We ran derived from a search for surface states (r²SCAN) on Zn2Be2Se3S (Pmn21) (remark: may differ on a face or cut of like energy) and found that its surface band gap as a percentage of the bulk gap at the semi-local level is 99 %.